DFT results

- Hg3OCl4 [P213]: DFT-r2SCAN one-dimensional r.m.s. amplitude of vibration of mercury atoms at 298 K 0.159 angstrom, one-dimensional r.m.s. amplitude of vibration of oxygen atoms at 298 K 0.161 angstrom, one-dimensional r.m.s. amplitude of vibration of chlorine atoms at 298 K 0.180 angstrom
- Pd3HfSe5 [R3]: DFT-PBEsol lowest zone-centre optic mode frequency (negative when imaginary) 62.86 1/cm
- V2NiPd [P4/mmm]: DFT-r2SCAN atomic volume 12.9 Å³ per atom
- glassy Ni67Ir22Ta11: DFT-r2SCAN (remark: a learned potential made the glass; some cells are partly ordered) specific electrical resistance at 300 K (Kubo-Greenwood) 103 micro-ohm cm
- MgGa2I8 [C2/m]: r2SCAN+rVV10 one-dimensional r.m.s. amplitude of vibration of magnesium atoms at 0 K 0.069 angstrom, one-dimensional r.m.s. amplitude of vibration of gallium atoms at 0 K 0.050 angstrom, one-dimensional r.m.s. amplitude of vibration of iodine atoms at 0 K 0.050 angstrom
- ordered Hf0.75Ti0.25O2 [I-42m], point defect Cl(O), Wyckoff position 8i (0.22, 0.22, 0.41): r2SCAN with HSE06 band edges (remark: further charges may be stable) free-to-bound emission linewidth at 300 K (hole capture in charge state 0) 0.50 eV
- 2H-tungsten(IV) selenide: HSE06 + SOC σ_a/τ (undoped, 900 K) 0.0027 ×10¹⁸ per Ω m s, intrinsic σ/τ along c at 900 K 0.0016 ×10¹⁸ per Ω m s
- CsKNa2S2 [P4mm]: r2SCAN+rVV10 atomic volume 27.8 Å³ per atom
- K2ZnGeTe4 [I-42m]: DFT-HSE06 computed band gap E_g 1.01 eV
- LiTiIrSi [F-43m]: DFT-r2SCAN distance to the convex hull 0.0 meV atom⁻¹, atomization energy per atom 5.43 eV atom⁻¹, density 8.65 g/cc, SOC-corrected formation energy -0.912 eV atom⁻¹
- Ba2Al2O5 [Imma]: DFT-r2SCAN atomic volume 13.6 Å³ per atom
- K2HgSe2 [I4/mmm]: DFT-HSE06 ΔE_f -0.97 eV atom⁻¹
- Ta4FePt [P4/mcc]: DFT-r2SCAN magnetic moment 0.13 Bohr magnetons per atom
- beta-AgI [P63mc]: r2SCAN+rVV10 distance to the convex hull 22 meV atom⁻¹, atomization energy per atom 2.56 eV atom⁻¹, density 5.63 g/cc, SOC-corrected formation energy -0.232 eV atom⁻¹; vs measured: density = 5.73 g/cm³ (wurtzite, X-ray density), formation enthalpy = -14.91 kcal/mol (iodargyrite, 298 K); AgI (phase not stated): cohesive energy = 109 kcal/mol
- La3Ni2Sn7 [Cmmm]: DFT-r2SCAN DOS at E_F 0.34 per eV per atom
- Gd3PdAl3Ge2 [P-62m]: DFT-r2SCAN orbital-resolved DOS at E_F for Gd 5d (eV⁻¹ per Gd atom) 0.52, orbital-resolved DOS at E_F for Gd 4f (eV⁻¹ per Gd atom) 0.033, orbital-resolved DOS at E_F for Pd 4d (eV⁻¹ per Pd atom) 0.26, orbital-resolved DOS at E_F for Al 3p (eV⁻¹ per Al atom) 0.23, orbital-resolved DOS at E_F for Ge 4s (eV⁻¹ per Ge atom) 0.030, orbital-resolved DOS at E_F for Ge 4p (eV⁻¹ per Ge atom) 0.15
- HfWCo2Si2 [P-4m2]: DFT-r2SCAN density 10.08 g/cc, signed distance to the hull of all other phases (positive above) 91 meV atom⁻¹, atomization energy per atom 6.02 eV atom⁻¹
- chalcopyrite GaAs0.5P0.5: DFT-r2SCAN hole effective mass in the ab plane 0.39 m₀, m_h* along c 0.40 m₀
- BaFe2AsP [I4mm]: DFT-r2SCAN shear modulus 40.8 GPa, elastic modulus 100 GPa, negative ratio of transverse to axial strain 0.23, density 5.77 g/cc, bulk modulus (K) 62.2 GPa, universal elastic anisotropy index 0.23
- Zr4GaP [P4/mcc]: DFT-r2SCAN optical reflectivity R at 450 nm 52 %, optical reflectivity R at 550 nm 53 %, optical reflectivity R at 633 nm 54 %, optical reflectivity R at 650 nm 55 %
- BaAu2SiSe4 [I222]: r2SCAN+rVV10 electron effective mass m_e* along the a direction 0.21 m₀, effective electron mass in the b direction 0.27 m₀, c-axis electron effective mass 0.40 m₀
- BaY2Si2O7F2 [P-1], point defect Al(Si), Wyckoff position 2i (0.27, 0.93, 0.22): r2SCAN with HSE06 band edges (remark: further charges may be stable) zero-phonon line for electron capture in charge state 0 5.48 eV, structural relaxation energy after a defect of charge 0 captures an electron 1.61 eV, mean phonon energy ħω for electron capture at q = 0 60 meV, lower bound on the electron–phonon coupling strength (Huang–Rhys S) for electron capture at defect charge 0 27.0, classical energy barrier to non-radiative electron capture by the defect in charge state 0 2.32 eV, vertical emission energy for radiative electron capture by the 0 state 3.87 eV
- ordered YSe0.25S0.75 [Pm-3m]: DFT-r2SCAN imaginary dielectric function ε_2 (interband only) at 3 eV 1.2, imaginary dielectric function ε_2 (interband only) at 5 eV 3.3
- C4H6ClLiO6 [P-1], n-type conduction: r2SCAN + SOC (remark: The electrons are so heavy that they may hop rather than move in bands, which the calculation assumes) maximum S²σ/τ at 300 K 8.1 ×10¹⁰ W/(m K² s), maximum S²σ/τ at 600 K 11 ×10¹⁰ W/(m K² s), maximum S²σ/τ at 900 K 11 ×10¹⁰ W/(m K² s)